Calculated properties

crystal	symmetry	case	method	remark	result	observed
orthorhombic SrAl2Se4	Cccm	Tb dopant on a Sr site (Tb_Sr)	HSE06 hybrid DFT	4f levels left out	charge-state transition level (+1/0) referenced to the VBM 3.20 eV; charge-state transition level (+1/0) under the CBM 0.89 eV; charge-state transition level (0/-1) referenced to the VBM 3.70 eV; charge-state transition level (0/-1) under the CBM 0.40 eV	-
CsErZnSe3	Cmcm	Se vacancy, site 8f at 0 0.38 0.56	DD-RSH-CAM	further charges may be stable; 4f levels left out	charge-state transition level (+2/+1) referenced to the VBM 1.69 eV; charge-state transition level (+2/+1) under the CBM 1.96 eV; charge-state transition level (+1/0) referenced to the VBM 1.82 eV; charge-state transition level (+1/0) under the CBM 1.83 eV	-
hexagonal Y3CuGeSe7	P6_3	N dopant on a Se site (N_Se), Wyckoff site 6c, atomic coordinates 0.09, 0.57, 0.75	r2SCAN with HSE06 band edges	further charges may be stable	charge-state transition level (0/-1) referenced to the VBM 0.30 eV; charge-state transition level (0/-1) under the CBM 1.76 eV	-
amorphous TiO2	-	Cr on Ti's site, mean over sites	r2SCAN meta-GGA	the same calculation in HSE06 failed its lab check; a learned potential made the glass	charge-state transition level (+2/-1) referenced to the VBM 1.30 eV	-
BaPd(PO4)2	C2/m	O vacancy, site 4i at 0.32 0 0.88	HSE06 hybrid DFT	further charges may be stable	charge-state transition level (+2/+1) referenced to the VBM 0.68 eV; charge-state transition level (+2/+1) under the CBM 1.93 eV	-
LiMg4Os2H13	P63/mmc	Mg on Os's site	DD-RSH-CAM	-	charge-state transition level (+2/0) referenced to the VBM 3.21 eV; charge-state transition level (+2/0) under the CBM 2.59 eV	-
Bi5O7(NO3)	P21/c	Sn on Bi's site, site 4e at 0.3 0.56 0.41	HSE06 hybrid DFT	-	charge-state transition level (+1/-1) referenced to the VBM 2.02 eV; charge-state transition level (+1/-1) under the CBM 1.89 eV	-
monoclinic InGaZnO4	P2/m	Ga-on-Zn antisite neighboring a Zn vacancy (Ga_Zn–V_Zn), ordered alloy phase	r2SCAN meta-GGA	the host may rearrange around Ga_Zn–v_Zn(+2); a lower state of Ga_Zn–v_Zn(+2) may be missing	charge-state transition level (+2/-1) referenced to the VBM -0.05 eV	-
amorphous Al50N50	-	Mo dopant on an Al site (Mo_Al), mean value for the sites sampled	HSE06 hybrid DFT	this method failed its lab check in oxides; a learned potential made the glass	charge-state transition level (+3/+2) referenced to the VBM 0.26 eV; charge-state transition level (+3/+2) under the CBM 3.26 eV; charge-state transition level (+2/+1) referenced to the VBM 1.11 eV; charge-state transition level (+2/+1) under the CBM 2.41 eV; charge-state transition level (+1/0) referenced to the VBM 2.15 eV; charge-state transition level (+1/0) under the CBM 1.37 eV	-
α-Al2O3	R-3c	Ca dopant on an Al site neighboring a La dopant on an Al site (Ca_Al–La_Al)	r2SCAN meta-GGA	-	charge-state transition level (0/-1) referenced to the VBM 0.99 eV	-
CdInSbTe	R3m	Mg on In's site	r2SCAN+rVV10 with HSE06 band edges	-	charge-state transition level (0/-1) referenced to the VBM 0.03 eV; charge-state transition level (0/-1) under the CBM 0.78 eV	-
tetragonal Hg2CdZnS4	I-42m	Al dopant on a Zn site (Al_Zn)	HSE06 hybrid DFT	-	charge-state transition level (+1/0) referenced to the VBM 1.37 eV; charge-state transition level (+1/0) under the CBM 0.00 eV	-
orthorhombic La2TiO5	Pnma	La vacancy (V_La), Wyckoff site 4c, atomic coordinates 0.14, 0.25, 0.56	r2SCAN with HSE06 band edges	further charges may be stable	charge-state transition level (+3/+2) referenced to the VBM 0.21 eV; charge-state transition level (+3/+2) under the CBM 4.91 eV; charge-state transition level (+2/0) referenced to the VBM 1.18 eV; charge-state transition level (+2/0) under the CBM 3.94 eV; charge-state transition level (0/-1) referenced to the VBM 1.23 eV; charge-state transition level (0/-1) under the CBM 3.89 eV	-
monoclinic C16H8F4N2S2	P2_1/c	N vacancy (V_N)	r2SCAN+rVV10 with HSE06 band edges	-	charge-state transition level (+1/0) referenced to the VBM 0.10 eV; charge-state transition level (+1/0) under the CBM 3.71 eV; charge-state transition level (0/-1) referenced to the VBM 2.73 eV; charge-state transition level (0/-1) under the CBM 1.07 eV	-
β-PbTeO3	-	Pb self-interstitial (Pb_i)	DD-RSH-CAM	-	charge-state transition level (+4/+2) referenced to the VBM 1.60 eV; charge-state transition level (+4/+2) under the CBM 2.99 eV; charge-state transition level (+2/0) referenced to the VBM 3.40 eV; charge-state transition level (+2/0) under the CBM 1.19 eV; charge-state transition level (0/-1) referenced to the VBM 3.96 eV; charge-state transition level (0/-1) under the CBM 0.63 eV	-
tetragonal LaBiCu2O2Se2	P4mm	Se vacancy (V_Se), 1a site at (0, 0, 0.48)	DD-RSH-CAM	further charges may be stable	charge-state transition level (+2/0) referenced to the VBM 0.91 eV; charge-state transition level (+2/0) under the CBM 0.39 eV	-
triclinic AlVO4	P-1	O vacancy (Vac_O), site multiplicity 2, Wyckoff letter i, coordinates 0.16, 0.37, 0.67	HSE06 hybrid DFT	further charges may be stable	charge-state transition level (+2/+1) referenced to the VBM 1.86 eV; charge-state transition level (+2/+1) under the CBM 2.86 eV; charge-state transition level (+1/0) referenced to the VBM 3.76 eV; charge-state transition level (+1/0) under the CBM 0.96 eV	-
orthorhombic K2TiO3	Cmcm	Cr dopant on a Ti site (Cr_Ti)	HSE06 hybrid DFT	further charges may be stable	charge-state transition level (+2/+1) referenced to the VBM 0.01 eV; charge-state transition level (+2/+1) under the CBM 5.18 eV; charge-state transition level (+1/0) referenced to the VBM 2.22 eV; charge-state transition level (+1/0) under the CBM 2.97 eV; charge-state transition level (0/-1) referenced to the VBM 3.76 eV; charge-state transition level (0/-1) under the CBM 1.43 eV	-
amorphous Si0.4286N0.5714	-	Cu dopant on a Si site (Cu_Si), mean value for the sites sampled	HSE06 hybrid DFT	this method failed its lab check in oxides; a learned potential made the glass	charge-state transition level (0/-1) referenced to the VBM 1.15 eV; charge-state transition level (0/-1) under the CBM 3.06 eV; charge-state transition level (-1/-2) referenced to the VBM 1.46 eV; charge-state transition level (-1/-2) under the CBM 2.75 eV; charge-state transition level (-2/-3) referenced to the VBM 3.01 eV; charge-state transition level (-2/-3) under the CBM 1.19 eV	-
tetragonal Cd3BeTe4	I-42m	Te vacancy (V_Te)	r2SCAN+rVV10 with HSE06 band edges	-	charge-state transition level (+2/0) referenced to the VBM 0.59 eV; charge-state transition level (+2/0) under the CBM 1.47 eV; charge-state transition level (0/-2) referenced to the VBM 1.74 eV; charge-state transition level (0/-2) under the CBM 0.33 eV	-
rhombohedral ZnGaAsS	R3m	C dopant on an As site (C_As)	HSE06 hybrid DFT	-	charge-state transition level (0/-1) referenced to the VBM 0.04 eV; charge-state transition level (0/-1) under the CBM 1.87 eV	-
KNb3O8	Cmcm	K vacancy	r2SCAN with HSE06 band edges	further charges may be stable	charge-state transition level (0/-1) referenced to the VBM 0.93 eV; charge-state transition level (0/-1) under the CBM 3.19 eV	-
tetragonal CaAl2Te4	P4/nbm	Mg dopant on an Al site (Mg_Al), crystallographic site 2d, (x, y, z) = (0.75, 0.25, 0.5)	HSE06 hybrid DFT	further charges may be stable	charge-state transition level (0/-1) referenced to the VBM 0.04 eV; charge-state transition level (0/-1) under the CBM 1.93 eV	-
β-Ga2O3	C2/m	Ge on Ga's site, site 4i at 0.09 0 0.29	DD-RSH-CAM	further charges may be stable	charge-state transition level (+1/0) referenced to the VBM 5.70 eV; charge-state transition level (+1/0) under the CBM 0.03 eV	Ga2O3 (β, C2/m): defect level below the conduction band = 30 meV (for Ge, donor, low donor concentration limit, approximate, temperature-dependent Hall effect), defect level below the conduction band = 30 meV (for Ge, donor, Ga site, temperature-dependent Hall effect)
amorphous O66.67Zr33.33	-	B at an interstitial site (B_i), mean value for the sites sampled	HSE06 hybrid DFT	this method failed its lab check; a learned potential made the glass; the carrier often lies away from the defect	charge-state transition level (+3/+2) referenced to the VBM 4.22 eV; charge-state transition level (+3/+2) under the CBM 0.99 eV; charge-state transition level (+2/+1) referenced to the VBM 4.21 eV; charge-state transition level (+2/+1) under the CBM 1.00 eV	-
o-HfO2	Pca2_1	Mg dopant on a Hf site neighboring a Sr dopant on a Hf site (Mg_Hf–Sr_Hf)	HSE06 hybrid DFT	the host may rearrange around Mg_Hf–Sr_Hf(0); the host may rearrange around Mg_Hf–Sr_Hf(-2)	charge-state transition level (0/-2) referenced to the VBM 1.45 eV; charge-state transition level (0/-2) under the CBM 4.63 eV	-
wurtzite GaN	P6_3mc	Ca dopant on a Ga site (Ca_Ga)	r2SCAN with HSE06 band edges	further charges may be stable	charge-state transition level (0/-1) referenced to the VBM 0.74 eV; charge-state transition level (0/-1) under the CBM 2.46 eV	GaN (P63mc): defect level above the valence band = 169 meV, or 0.169 eV (for Ca, acceptor, ion-implanted, approximate), defect level above the valence band = 169 meV (for Ca, acceptor activation energy)
4H-SiC	P6_3mc	Ti dopant on a Si site neighboring O at an interstitial site (Ti_Si–O_i)	r2SCAN meta-GGA	-	charge-state transition level (+1/0) referenced to the VBM -0.19 eV; charge-state transition level (0/-2) referenced to the VBM 2.08 eV	-
monoclinic CdSbP	C2	C dopant on a P site (C_P)	r2SCAN+rVV10 with HSE06 band edges	-	charge-state transition level (0/-1) referenced to the VBM 0.01 eV; charge-state transition level (0/-1) under the CBM 0.71 eV	-
cubic CaF2	Fm-3m	La dopant on a Ca site neighboring a F vacancy (La_Ca–V_F)	r2SCAN meta-GGA	-	charge-state transition level (+1/0) referenced to the VBM 6.65 eV; charge-state transition level (0/-1) referenced to the VBM 7.67 eV; charge-state transition level (-1/-2) referenced to the VBM 8.23 eV	-
orthorhombic MgCdTe2	Pmc2_1	Cd self-interstitial (Cd_i)	HSE06 hybrid DFT	further charges may be stable	charge-state transition level (+2/+1) referenced to the VBM 1.01 eV; charge-state transition level (+2/+1) under the CBM 1.40 eV; charge-state transition level (+1/0) referenced to the VBM 1.45 eV; charge-state transition level (+1/0) under the CBM 0.96 eV	-
frankdicksonite (BaF2)	-	O dopant on a F site (O_F)	r2SCAN with HSE06 band edges	-	charge-state transition level (0/-1) referenced to the VBM 4.46 eV; charge-state transition level (0/-1) under the CBM 4.30 eV	-